Computed values

VNb2S4 [C2/m] by DFT-r2SCAN -> volume 17 Å3/atom
Pt electrode on SiO2 by r2SCAN with HSE06 band edges (remark: a learned potential made the glass; doubtful) -> p-type barrier height 4.12 eV
lithium gallium sulfide [P-4m2], constrained to the LiInS2 lattice by DFT-r2SCAN -> mean nearest-neighbour (NN) spacing 2.412 Å, average distance from the Ga site to its 4 nearest neighbors 2.373 Å
Ga4InS7 [Pmn2_1] by r2SCAN+rVV10 -> computed electronic band gap 0.9 eV